{"formula": "AcGa(PO4)2", "sg": "P-3", "xc": "r²SCAN", "mean Bader effective charge QB of Ga [e]": 2.14, "mean Bader effective charge QB of Ac [e]": 2.42, "mean Bader effective charge QB of P [e]": 3.88, "mean Bader effective charge QB of O [e]": -1.54}